Computed values

With r2SCAN+rVV10, we obtain for AgBi2 in C2/m a resistivity times mean free path along worst axis of 12.0 ×10⁻¹⁶ Ω m².

Calculations on CoPd$_{12}$Sn$_{3}$ in #123 with r2SCAN yield a resistivity times mean free path along worst axis of 38.1 ×10⁻¹⁶ Ω m² and a spin polarisation of current of 19 %.